DFT results

- orthorhombic Mg<sub>2</sub>CuGaSe<sub>4</sub> in Ama2: PET-MAD-S 1.6 (machine-learned potential) energy of formation -0.98 eV/atom
- orthorhombic Ta<sub>6</sub>W<sub>5</sub>Co in Immm: EAM (force field) lowest optical phonon at the zone centre (negative if imaginary) 64.40 cm⁻¹